crystal & space group & functional & result \\
\hline
yellow InI$_3$ & - & LDA & unit-cell volume 640.1 Å³; number of formula units Z 4; volume per atom 40.01 Å³ \\
RhSn & P6$_3$/mmc & PBEsol & volume of the conventional unit cell 75.06 Å³; number of atoms in the cell 4 \\
Pt & - & PET-OMAD-S (machine-learned potential) & unit cell volume 59.99 Å³; number of atoms in the cell 4; volume per atom 15.00 Å³ \\
LiRhS$_2$ & R-3m & r²SCAN & unit cell volume (hexagonal axes) 189.5 Å³; number of formula units Z 3 \\
MnCr$_2$TiSe$_6$ & R3 & PET-OMat-S (machine-learned potential) & unit-cell volume (hexagonal axes) 621.8 Å³; number of atoms in the cell 30 \\
Rb$_3$Nb$_2$S$_{11}$ & P2$_1$/c & r2SCAN+rVV10 & conventional cell volume 1731 Å³; number of atoms in the cell 64 \\
Gd$_4$BiSbO$_4$ & P4/mmm & r²SCAN & unit cell volume 205.6 Å³; number of formula units Z 1; volume per atom 20.56 Å³ \\
Ti$_2$ZrAl$_6$ & P6/mmm & MS0 & unit cell volume (9 atoms) 150.8 Å³ \\
Nb$_5$As & Cmmm & r²SCAN & cell volume V 208.8 Å³; number of formula units Z 2 \\
MnSeF & P3m1 & rev-vdW-DF2 & unit cell volume (3 atoms) 52.51 Å³; volume per atom 17.50 Å³ \\
Ni2ZnSi & P21/m & r²SCAN & unit cell volume (Z = 2) 92.48 Å³; volume per atom 11.56 Å³ \\
TlCrSi2O6 & C222 & PBE+U & unit cell volume (20 atoms) 320.0 Å³ \\